compound; symmetry; method; result
La2ZnTe; Cmcm; r2SCAN+rVV10; "Te 5s PDOS per atom integrated over occupied states 1.6; centre of gravity of the occupied Te 5s states with respect to the Fermi energy -11.97 eV; Te 5p PDOS per atom integrated over occupied states 4.4; centre of gravity of the occupied Te 5p states with respect to the Fermi energy -3.72 eV"
orthorhombic Sr2LaSnSe5; Cmc2_1; r2SCAN+rVV10; "La 5d PDOS per atom integrated over occupied states 1.8; La 4f PDOS per atom integrated over occupied states 0.2; centre of gravity of the occupied La 4f states with respect to the Fermi energy -2.42 eV; Sn 5s PDOS per atom integrated over occupied states 1.6; centre of gravity of the occupied Sn 5s states with respect to the Fermi energy -7.18 eV; Sn 5p PDOS per atom integrated over occupied states 2.0"
KYP2S6; P-1; r2SCAN; "K 3p PDOS per atom integrated over occupied states 6.0; centre of gravity of the occupied K 3p states with respect to the top of the valence band -12.58 eV; Y 4d PDOS per atom integrated over occupied states 1.6; P 3p PDOS per atom integrated over occupied states 2.9; S 3p PDOS per atom integrated over occupied states 4.6; centre of gravity of the occupied S 3p states with respect to the top of the valence band -2.14 eV"
Ag2PdCl6; Pnnm; r2SCAN; "Ag 4d PDOS per atom integrated over occupied states 9.8; centre of gravity of the occupied Ag 4d states with respect to the top of the valence band -2.15 eV; Pd 4d PDOS per atom integrated over occupied states 8.3; centre of gravity of the occupied Pd 4d states with respect to the top of the valence band -4.07 eV; Cl 3p PDOS per atom integrated over occupied states 5.4; centre of gravity of the occupied Cl 3p states with respect to the top of the valence band -2.85 eV"
monoclinic Y4Mg3Ru2; P2/m; r2SCAN; "Y 4d PDOS per atom integrated over occupied states 2.2; centre of gravity of the occupied Y 4d states with respect to the Fermi energy -1.64 eV; Ru 4d PDOS per atom integrated over occupied states 7.6; centre of gravity of the occupied Ru 4d states with respect to the Fermi energy -2.13 eV"
Co5Ge3; C2/c; r2SCAN; "Co 3d PDOS per atom integrated over occupied states 7.9; centre of gravity of the occupied Co 3d states with respect to the Fermi energy -2.24 eV; Ge 4s PDOS per atom integrated over occupied states 1.5; centre of gravity of the occupied Ge 4s states with respect to the Fermi energy -9.65 eV; Ge 4p PDOS per atom integrated over occupied states 3.0; centre of gravity of the occupied Ge 4p states with respect to the Fermi energy -4.39 eV"
tetragonal FeNbMoO6; P4_2nm; r2SCAN+U; "O 2p PDOS per atom integrated over occupied states 4.9; centre of gravity of the occupied O 2p states with respect to the top of the valence band -4.13 eV"
tetragonal TiNbMnRu; P4mm; r2SCAN; "Ti 3d PDOS per atom integrated over occupied states 2.8; centre of gravity of the occupied Ti 3d states with respect to the Fermi energy -2.38 eV; Nb 4d PDOS per atom integrated over occupied states 4.2; centre of gravity of the occupied Nb 4d states with respect to the Fermi energy -3.09 eV; Mn 3d PDOS per atom integrated over occupied states 6.0; centre of gravity of the occupied Mn 3d states with respect to the Fermi energy -1.83 eV"
monoclinic cesium peroxydisulfate (Cs2S2O8); P2_1/c; r2SCAN; "Cs 5p PDOS per atom integrated over occupied states 6.0; centre of gravity of the occupied Cs 5p states with respect to the top of the valence band -5.44 eV; S 3p PDOS per atom integrated over occupied states 1.3; centre of gravity of the occupied S 3p states with respect to the top of the valence band -5.75 eV; O 2p PDOS per atom integrated over occupied states 4.7; centre of gravity of the occupied O 2p states with respect to the top of the valence band -2.78 eV"
hexagonal Y5Sn3Se; P6_3/mcm; r2SCAN; "Se 4p PDOS per atom integrated over occupied states 4.5; centre of gravity of the occupied Se 4p states with respect to the Fermi energy -4.57 eV"
tetragonal YZnSn2; P4/mmm; r2SCAN; "Y 4d PDOS per atom integrated over occupied states 2.5; centre of gravity of the occupied Y 4d states with respect to the Fermi energy -2.72 eV; Zn 3d PDOS per atom integrated over occupied states 10; centre of gravity of the occupied Zn 3d states with respect to the Fermi energy -7.56 eV; Sn 5s PDOS per atom integrated over occupied states 1.5; centre of gravity of the occupied Sn 5s states with respect to the Fermi energy -7.48 eV"
tetragonal Ni9IrGa2; P4/mmm; r2SCAN; "Ni 3d PDOS per atom integrated over occupied states 8.8; centre of gravity of the occupied Ni 3d states with respect to the Fermi energy -2.18 eV; Ir 5d PDOS per atom integrated over occupied states 8.1; centre of gravity of the occupied Ir 5d states with respect to the Fermi energy -3.68 eV; Ga 4s PDOS per atom integrated over occupied states 1.3; centre of gravity of the occupied Ga 4s states with respect to the Fermi energy -7.69 eV"
tetragonal Rb2TcClF5; I4mm; r2SCAN; "Rb 4p PDOS per atom integrated over occupied states 6.0; centre of gravity of the occupied Rb 4p states with respect to the top of the valence band -9.26 eV; Tc 4d PDOS per atom integrated over occupied states 4.6; centre of gravity of the occupied Tc 4d states with respect to the top of the valence band -3.17 eV; Cl 3p PDOS per atom integrated over occupied states 5.5; centre of gravity of the occupied Cl 3p states with respect to the top of the valence band -2.20 eV"
orthorhombic LiCaUS4; Imma; r2SCAN+rVV10; "U 6d PDOS per atom integrated over occupied states 2.6; U 5f PDOS per atom integrated over occupied states 2.8; centre of gravity of the occupied U 5f states with respect to the top of the valence band -0.85 eV; S 3p PDOS per atom integrated over occupied states 4.7; centre of gravity of the occupied S 3p states with respect to the top of the valence band -1.80 eV"
monoclinic RbRuF5; C2/c; r2SCAN; "Rb 4p PDOS per atom integrated over occupied states 6.0; centre of gravity of the occupied Rb 4p states with respect to the top of the valence band -9.10 eV; Ru 4d PDOS per atom integrated over occupied states 5.6; centre of gravity of the occupied Ru 4d states with respect to the top of the valence band -3.87 eV; F 2p PDOS per atom integrated over occupied states 5.6; centre of gravity of the occupied F 2p states with respect to the top of the valence band -4.58 eV"
rhombohedral MgRuIr2Ga4; R-3m; r2SCAN; "Ru 4d PDOS per atom integrated over occupied states 7.6; centre of gravity of the occupied Ru 4d states with respect to the Fermi energy -2.28 eV; Ir 5d PDOS per atom integrated over occupied states 8.2; centre of gravity of the occupied Ir 5d states with respect to the Fermi energy -2.95 eV; Ga 4s PDOS per atom integrated over occupied states 1.1; centre of gravity of the occupied Ga 4s states with respect to the Fermi energy -7.75 eV"